First-principles data

crystal  symmetry  theory  result
SiGe$_7$  Amm2  Tersoff (force field)  unit cell volume (16 atoms) 380.3 Å³
Cd2Hg2ZnTe5  R3m  DFT-PBE  unit cell volume (hexagonal axes, 30 atoms) 1054 Å³
Hf$_2$GeSb$_3$  P$\bar{4}$m2  PET-OMat-S (machine-learned potential)  unit cell volume (6 atoms) 135.7 Å³; volume per atom 22.61 Å³
Nb$_5$Cu  P4/mmm  DFT-PBEsol  unit cell volume 99.21 Å³; number of formula units Z 1; volume per atom 16.54 Å³